First-principles data

[vdW-DF-cx] NaLi2As (Fm-3m): volume of the conventional unit cell = 272.0 Å³, number of formula units Z = 4
[r2SCAN+U] CsCo2F7 (I4/mcm): volume of the conventional unit cell (40 atoms) = 599.2 Å³